Computed values

We ran rev-vdW-DF2 on aluminum gallium nitride (AlGaN2) in Pmma and found that its unit-cell volume (8 atoms) is 124.4 Å³.
When the Y-Ir-Al compound Y2Ir3Al5 in Cmc2_1 is calculated with r2SCAN, the unit-cell volume (Z = 4) is 712.4 Å³.
We ran PET-MAD-S 1.6 (machine-learned potential) on LiNaAl2Se4 in I-42m and found that its unit-cell volume is 397.2 Å³ and its number of formula units Z is 2.
When the Th-Ga compound Th3Ga2 in P4/mbm is calculated with r2SCAN, the unit-cell volume is 272.2 Å³, the number of atoms in the cell is 10 and the volume per atom is 27.22 Å³.
When sodium calcium antimonide (NaCaSb) in F-43m is calculated with r2SCAN+rVV10, the unit-cell volume is 393.7 Å³ and the number of atoms in the cell is 12.
We ran PBE on NiFePdCo in P31m and found that its unit-cell volume (Z = 3) is 149.0 Å³.
When Tm8Co3Pt21 in I4/mmm is calculated with r2SCAN, the unit-cell volume is 2113 Å³, the number of formula units Z is 4 and the volume per atom is 16.51 Å³.
When C2F6O in P21/m is calculated with rev-vdW-DF2, the unit-cell volume (Z = 2) is 219.8 Å³.
We ran rev-vdW-DF2 on HfSn2S2Te4 in Cm and found that its unit-cell volume (18 atoms) is 522.8 Å³ and its volume per atom is 29.04 Å³.
When the Ag-Zn-Ga-Al compound AgZnGaAl2 in I4mm is calculated with PBEsol+D3, the unit-cell volume is 175.6 Å³ and the number of atoms in the cell is 10.
When calcium tin telluride (CaSn2Te3) in P-3m1 is calculated with r2SCAN, the unit-cell volume (Z = 1) is 196.8 Å³.
When the Pd-Bi compound PdBi2 in Pnnm is calculated with r2SCAN, the unit-cell volume (6 atoms) is 160.3 Å³.